Crystal & Space group & Functional & Cell volume V [Å³] & Number of formula units Z \\
\hline
spinel MgRh2O4 & Fd-3m & DFT-r2SCAN & 624.5 & 8 \\